Computed values

* Cu(111)/WSSe monolayer (Se side down): r²SCAN+rVV10 with HSE06 band edges (remark: this method failed a lab check: a barrier's change between two contacts, against spectra) Schottky barrier to the conduction band 0.763 eV, Schottky barrier to the valence band 1.17 eV
* c-BN(001) contacted by Ti3Ir: r²SCAN with HSE06 band edges (remark: this method failed its lab check) Schottky barrier to the conduction band 3.34 eV, Schottky barrier to the valence band 2.44 eV
* Os(10-10)/WSSe monolayer (S side down): r²SCAN+rVV10 with HSE06 band edges (remark: this method failed a lab check: a barrier's change between two contacts, against spectra) Schottky barrier to the conduction band 0.744 eV, Schottky barrier to the valence band 1.19 eV
* Ge(001) contacted by Sc3In: r²SCAN with HSE06 band edges (remark: this method failed its lab check) Schottky barrier to the conduction band 0.30 eV, Schottky barrier to the valence band 0.36 eV
* fcc Th(100)/tetragonal HgI2(001) stack: r²SCAN+rVV10 with HSE06 band edges (remark: this method failed a lab check: a barrier's change between two metals on one substrate) Schottky barrier to the conduction band 0.03 eV, Schottky barrier to the valence band 1.73 eV
* Cmcm TaB(010) on F-43m BP(110), fit 2: r²SCAN+rVV10 with HSE06 band edges (remark: this method failed a lab check: a barrier's change between two metals on one substrate) Schottky barrier to the conduction band 1.24 eV, Schottky barrier to the valence band 0.714 eV
* Pnma Ir3Si4(100) on Pnma CaZrO3(010): r²SCAN+rVV10 with HSE06 band edges (remark: this method failed a lab check: a barrier's change between two metals on one substrate) Schottky barrier to the conduction band 1.73 eV, Schottky barrier to the valence band 3.90 eV
* hexagonal Tb(10-10)/SiO2(110) [I-42d] stack: r²SCAN+rVV10 with HSE06 band edges (remark: this method failed a lab check: a barrier's change between two metals on one substrate; 4f levels left out) Schottky barrier to the conduction band 2.24 eV, Schottky barrier to the valence band 5.59 eV
* ZrSiTe/SnS2 monolayer: r²SCAN+rVV10 with HSE06 band edges (remark: this method failed a lab check: a barrier's change between two contacts, against spectra) Schottky barrier to the conduction band 0.293 eV, Schottky barrier to the valence band 2.17 eV
* amorphous AlO1.29N0.14–WSe2 monolayer interface: r²SCAN with hybrid band edges (remark: a learned potential made the glass; this method failed its lab check) conduction-band offset ΔE_c (AlO1.29N0.14 minus WSe2) 1.203 eV, valence-band offset ΔE_v (barrier for holes from WSe2 into AlO1.29N0.14) 3.514 eV
* hexagonal LaCu2(0001)/trigonal Ge2Sb2Te5(0001) stack: r²SCAN+rVV10 with HSE06 band edges (remark: this method failed a lab check: a barrier's change between two metals on one substrate) Schottky barrier to the conduction band -0.23 eV, Schottky barrier to the valence band 0.56 eV
* In2AsP(110) contacted by HfSi: r²SCAN with HSE06 band edges (remark: this method failed a lab check: a barrier's change between two contacts on one III–V crystal; this method failed a lab check: a barrier's change between two nitrides or other such compounds on Si or Ge) Schottky barrier to the conduction band 0.33 eV, Schottky barrier to the valence band 0.42 eV
* fcc Ag(110)/spinel ZnAl2S4(110) stack: r²SCAN+rVV10 with HSE06 band edges (remark: this method failed a lab check: a barrier's change between two metals on one substrate) Schottky barrier to the conduction band 0.681 eV, Schottky barrier to the valence band 2.73 eV
* AlGaAs2(110) contacted by LaSi: r²SCAN with HSE06 band edges (remark: this method failed a lab check: a barrier's change between two contacts on one III–V crystal; this method failed a lab check: a barrier's change between two nitrides or other such compounds on Si or Ge) Schottky barrier to the conduction band 0.96 eV, Schottky barrier to the valence band 0.78 eV
* WC-type ZrTe(11-20)/hexagonal MoSe2(0001) stack: r²SCAN+rVV10 with HSE06 band edges (remark: this method failed a lab check: a barrier's change between two metals on one substrate) Schottky barrier to the conduction band 0.37 eV, Schottky barrier to the valence band 1.03 eV
* amorphous Sr0.8Si0.2O1.2 on InP: r²SCAN with hybrid band edges (remark: a learned potential made the glass; this method failed its lab check) conduction-band offset ΔE_c (Sr0.8Si0.2O1.2 minus InP) 2.122 eV, valence-band offset ΔE_v (barrier for holes from InP into Sr0.8Si0.2O1.2) 1.636 eV
* BeTe(110) contacted by Zr5Si3: r²SCAN with HSE06 band edges (remark: this method failed a lab check: a barrier's change between two contacts on one III–V crystal; this method failed a lab check: a barrier's change between two nitrides or other such compounds on Si or Ge) Schottky barrier to the conduction band 1.31 eV, Schottky barrier to the valence band 1.09 eV
* bcc Mo(110)/tetragonal La2Pd2O5(100) stack: r²SCAN+rVV10 with HSE06 band edges (remark: this method failed a lab check: a barrier's change between two metals on one substrate) Schottky barrier to the conduction band 1.39 eV, Schottky barrier to the valence band 1.47 eV
* substitutional As on the Si site at the Er3Si5(0001)/Si(111) interface, at a coverage of 1.3 × 10¹⁴ atoms cm⁻²: HSE06 (remark: a lone dopant may differ; an idealized interface; the same calculation in r2SCAN failed its lab check) electron Schottky barrier height 0.18 eV, hole Schottky barrier height 0.97 eV
* SnP3 on SiGe(001): r²SCAN with HSE06 band edges (remark: this method failed its lab check) Schottky barrier to the conduction band 0.43 eV, Schottky barrier to the valence band 0.60 eV
* Ni(001) on top of GeO2(101) (rutile type): r²SCAN+rVV10 with HSE06 band edges Schottky barrier to the conduction band 0.87 eV
* Fm-3m TaC(100) on I-42d CuAlTe2(001): r²SCAN+rVV10 with HSE06 band edges (remark: this method failed a lab check: a barrier's change between two metals on one substrate) Schottky barrier to the conduction band 1.11 eV, Schottky barrier to the valence band 1.00 eV
* Fd-3m PrMg2(110) on F-43m CdSe(110): r²SCAN+rVV10 with HSE06 band edges (remark: this method failed a lab check: a barrier's change between two metals on one substrate; 4f levels left out) Schottky barrier to the conduction band -0.33 eV, Schottky barrier to the valence band 1.72 eV
* P213 CoSi(100) on P-3m1 CaCd2P2(0001): r²SCAN+rVV10 with HSE06 band edges (remark: this method failed a lab check: a barrier's change between two metals on one substrate) Schottky barrier to the conduction band 1.00 eV, Schottky barrier to the valence band 0.616 eV